First-principles data

Formula  Symmetry  Functional  Result
Ca2 Pb1 Sn3 Sr2 Te8  C2/m  r²SCAN  unit cell volume (Z = 2) 1105 Å³; volume per atom 34.52 Å³
Ti8Ta4Co3Ni  I4/mmm  r²SCAN  unit cell volume 488.4 Å³; number of formula units Z 2; volume per atom 15.26 Å³
YScCd  I4mm  HSEsol  unit cell volume 151.3 Å³; number of formula units Z 2
silver copper magnesium fluoride (AgCuMgF6)  P-31c  r²SCAN  unit cell volume 228.4 Å³; number of atoms in the cell 18
B1 S3 Y1  Pna21  r2SCAN+rVV10  unit cell volume (Z = 4) 379.0 Å³
cesium tin telluride (Cs4SnTe4)  P-43m  GGA-PBEsol  unit cell volume 439.9 Å³; number of formula units Z 1
hafnium nitride (Hf4N3)  C2/m  r²SCAN  unit cell volume (14 atoms) 184.7 Å³
strontium vanadium oxide (SrV2O5)  Pmmn  r2SCAN+U  unit cell volume (16 atoms) 213.4 Å³
manganese rhodium antimonide (MnRh2Sb)  I4/mmm  GGA-PBEsol  unit cell volume 118.9 Å³; number of atoms in the cell 8
UO2(C2O4)·3H2O  P21/c  r2SCAN+rVV10  unit cell volume 837.4 Å³; number of atoms in the cell 72
titanium sulfide (TiS2)  P-3m1  PBE+D3(BJ)  unit cell volume (3 atoms) 53.78 Å³
N4 Se1 Sr8  F-43m  r2SCAN+D3(BJ)-ATM  unit cell volume 1458 Å³; number of atoms in the cell 52
Cr-Pt-Ni compound CrPtNi3  C2/m  GGA-PBEsol  unit cell volume (Z = 4) 229.4 Å³
magnesium cadmium mercury telluride (Mg4CdHg5Te10)  C2  r²SCAN  unit cell volume (40 atoms) 1391 Å³
W-Au compound WAu3  Pmmn  OFR2  unit cell volume (Z = 2) 133.1 Å³; volume per atom 16.64 Å³
strontium lead hafnium oxide (SrPbHf2O6)  P4/mmm  MACE-MPA-0 (machine-learned potential)  unit cell volume (Z = 1) 142.8 Å³
Ba4 Br1 I1 P2  P2/m  r²SCAN  unit cell volume 314.7 Å³; number of formula units Z 1
lanthanum platinum silicide (LaPt2Si2)  P4/nmm  r²SCAN  unit cell volume (10 atoms) 182.8 Å³; volume per atom 18.28 Å³
La-Ru-Ga-Zn compound La3RuGa2Zn3  P-62m  GGA-PBEsol  unit cell volume 188.8 Å³; number of atoms in the cell 9; volume per atom 20.97 Å³
NiNbO4  C2/m  r²SCAN  unit cell volume (24 atoms) 288.7 Å³
W-V compound WV2  Fd-3m  r²SCAN  unit cell volume 338.4 Å³; number of formula units Z 8
Ga4TeSe3  Pm  rVV10  unit cell volume 218.2 Å³; number of atoms in the cell 8
Mg4 Se1 Te3  Pmm2  OFR2  unit cell volume (8 atoms) 247.3 Å³
Hf3Si  I4/mmm  r²SCAN  unit cell volume (Z = 2) 156.5 Å³; volume per atom 19.57 Å³